We ran r²SCAN on inverse spinel NFO [Imma] and found that its density is 5.44 g/cm³, its energy above competing phases is -42 meV/atom and its cohesive energy is 5.19 eV/atom. Experiment gives NiFe2O4 (inverse spinel, Fd-3m) a density of 5.37 g/cm³ (298 K, X-ray density).